Calculated properties

r2SCAN+SOC gives cubic ZrIrAs (space group P4̄3m) a unit cell volume of 240.6 Å³ and a number of formula units Z of 4.
r²SCAN predicts that orthorhombic Sm₄EuNi₃C (space group Pmmm) has a unit cell volume of 217.2 Å³ and a number of formula units Z of 1.
GGA-PBE predicts that cubic ZrO2 (space group Fm-3m) has a cell volume (Z = 4) of 133.9 Å³ and a volume per atom of 11.16 Å³.
PET-MAD-S 1.6 (machine-learned potential) predicts that monoclinic BaLiBiTe₃ (space group P2₁/m) has a unit cell volume of 422.7 Å³ and a number of atoms in the cell of 12.
r²SCAN gives tetragonal LaCu₉Zn₂ (space group I4₁/amd) a volume of the unit cell of 671.0 Å³ and a number of atoms in the cell of 48.
r²SCAN gives triclinic Ru₄Ir₆Sb₁₁Te₉ (space group P1) a cell volume V (30 atoms) of 676.8 Å³.
r²SCAN gives Ba2IrH4 (space group I4/mmm) a cell volume V (Z = 2) of 251.4 Å³ and a volume per atom of 17.96 Å³.
r2SCAN+rVV10 gives rhombohedral NbMo₂C₂ (space group R3̄m) a unit cell volume (hexagonal axes, 15 atoms) of 179.0 Å³.
r²SCAN gives trigonal In₃P₂Sb (space group P3m1) a volume of the conventional unit cell of 172.5 Å³, a number of formula units Z of 1 and a volume per atom of 28.75 Å³.
GGA-PBEsol gives Ba2ScRuO6 (space group Fm-3m) (remark: not the ground state) a unit cell volume (Z = 4) of 527.7 Å³ and a volume per atom of 13.19 Å³.
r²SCAN predicts that Cs2RbYBr6 (space group Fm-3m) has a volume of the conventional unit cell (40 atoms) of 1731 Å³.
GGA-PBEsol predicts that tetragonal MnFe₃ (space group P4/mmm) has a cell volume (4 atoms) of 43.15 Å³ and a volume per atom of 10.79 Å³.
GGA-PBE gives monoclinic La₂LuYO₆ (space group P2₁/c) a unit cell volume (Z = 2) of 304.0 Å³.
r²SCAN predicts that orthorhombic HfZr₂Pt₂NiAl₃ (space group Amm2) has a volume of the conventional unit cell (18 atoms) of 306.1 Å³.
r²SCAN gives triclinic TiNb₂O₄ (space group P1̄) a conventional cell volume of 339.4 Å³ and a number of formula units Z of 4.
GGA-PBEsol gives orthorhombic Mo₃Mn₃Ir₃Si₂Ge (space group Imm2) a unit cell volume (Z = 2) of 318.4 Å³.
GGA-PBE predicts that NaCl-type cerium nitride has a cell volume V (Z = 4) of 129.3 Å³.
optPBE-vdW predicts that NaCl-type barium oxide has a unit-cell volume of 173.3 Å³ and a number of formula units Z of 4.
r²SCAN gives Ba3Ge4Te (space group I4/mcm) a cell volume V (Z = 4) of 1083 Å³.
r2SCAN+SOC gives tetragonal NbPt₂ (space group I4/mmm) a cell volume (6 atoms) of 97.25 Å³ and a volume per atom of 16.21 Å³.
LDA gives tetragonal Al₂Te₅ (space group I4/m) a volume of the unit cell of 410.5 Å³ and a number of formula units Z of 2.
r²SCAN gives orthorhombic Th₂Al₇ (space group Pbam) a cell volume (Z = 2) of 372.1 Å³.
PET-MAD-S 1.6 (machine-learned potential) predicts that orthorhombic Cs₄H₃Br (space group Pmmm) has a unit-cell volume (Z = 1) of 304.7 Å³ and a volume per atom of 38.09 Å³.
PBE+D3(BJ) predicts that WReSe3Te (space group P3m1) has a unit cell volume of 126.1 Å³ and a number of atoms in the cell of 6.